Computed values

[DFT (r2SCAN)] CuTi5Sb2 in I4/mcm: vibrational free energy at 50 K = 33 meV per atom, vibrational free energy at 100 K = 30 meV per atom, vibrational free energy at 200 K = 13 meV per atom, vibrational free energy at 298 K = -14 meV per atom, vibrational free energy at 600 K = -141 meV per atom, vibrational free energy at 1000 K = -369 meV per atom
[DFT (PBEsol)] GaFeCr2 in F-43m (remark: doubtful): Debye characteristic temperature from elastic data = 485.4 K